Simulation summary

## CuMnIrO6 in P-1, No. 2
r2SCAN+U results
unit cell volume: 187.4 Å³
number of atoms in the cell: 18

## SrSn3Se4 in Pm-3m
PET-OMAD-S (machine-learned potential) results
volume of the conventional unit cell (8 atoms): 218.2 Å³

## WPt4Ni3 in I4/mmm, No. 139
r²SCAN results
unit cell volume (16 atoms): 217.1 Å³
volume per atom: 13.57 Å³

## iron trichloride in Imm2, No. 44
r2SCAN+U results
unit cell volume (Z = 2): 228.7 Å³
volume per atom: 28.59 Å³